According to DFT-HSE06, amorphous As37Ga8Te55 (remark: a learned potential made the glass) has a calculated band gap Eg excluding band-tail states of 1.392 eV.